First-principles data

At the DFT (r2SCAN) level, orthorhombic Y2TiO5 (space group Pnma) shows an electron DOS mass of 4.91 m_0, a valence-band DOS effective mass of 6.43 m_0, a minimum CB to CB+1 separation ΔE_min around the CBM of 0.00 eV, an electron effective mass in the lightest direction of 1.50 m_0, an abs(Ec↑ − Ec↓) of 0.00 eV and a splitting between the lowest and next conduction bands at the conduction band minimum of 0.01 eV. According to r2SCAN+rVV10, Sc₂AlSb₃O₁₂ (space group P2₁/c) has an electron DOS mass of 0.44 m_0, a valence-band DOS effective mass of 1.84 m_0, a minimum CB to CB+1 separation ΔE_min around the CBM of 0.63 eV, an electron effective mass in the lightest direction of 0.39 m_0, a m*e along the heaviest axis of 0.53 m_0 and an abs(Ec↑ − Ec↓) of 0.00 eV.